First-principles data

| Formula | Space group | Functional | Result |
|---|---|---|---|
| Bi4NO4Br | C2/m | PET-OMat-S+D3(BJ) (machine-learned potential) | conventional cell volume 361.5 Å³; number of atoms in the cell 20 |
| orthorhombic CuRu2W | Ama2 | HSE | conventional cell volume (Z = 4) 215.5 Å³; volume per atom 13.47 Å³ |
| Cu2InGaO4 | P-3m1 | PBE+D3 | conventional cell volume 102.0 Å³; number of formula units Z 1 |
| trigonal AgSbOSe | P3m1 | GGA-PBEsol | conventional cell volume (Z = 3) 237.4 Å³ |
| hexagonal CuSmSi | P63/mmc | r²SCAN | conventional cell volume 123.9 Å³; number of formula units Z 2 |
| monoclinic Pt4TeSSe6 | Pm | PBE+D3(BJ) | conventional cell volume 240.4 Å³; number of formula units Z 1 |
| orthorhombic LiP5 | Pna21 | GGA-PBE | conventional cell volume (24 atoms) 467.0 Å³; volume per atom 19.46 Å³ |
| triclinic AuLa7Br12 | P-1 | r2SCAN+rVV10 | conventional cell volume (20 atoms) 694.4 Å³; volume per atom 34.72 Å³ |
| tetragonal SnCdSb2 | I-42d | r2SCAN+rVV10 | conventional cell volume 551.7 Å³; number of atoms in the cell 16 |
| monoclinic Mo2ReS4SeTe | Cm | r2SCAN+D3(BJ) | conventional cell volume 350.7 Å³; number of formula units Z 2 |
| orthorhombic ZnBeSc | Imma | GGA-PBE | conventional cell volume 178.9 Å³; number of atoms in the cell 12 |
| Heusler SnMnCo2 | - | BEEF-vdW | conventional cell volume (Z = 4) 217.9 Å³; volume per atom 13.62 Å³ |
| beta-brass (CuZn) | Pm-3m | PET-OMat-S (machine-learned potential) | conventional cell volume (Z = 1) 25.92 Å³ |
| trigonal Hf6Rb2N9 | P-31m | r²SCAN | conventional cell volume (17 atoms) 261.5 Å³ |
| orthorhombic Sc2BaO4 | Cmcm | r²SCAN | conventional cell volume (28 atoms) 377.7 Å³; volume per atom 13.49 Å³ |
| monoclinic NpBiRb2Te4 | P2/m | r2SCAN+rVV10 | conventional cell volume (Z = 1) 308.6 Å³ |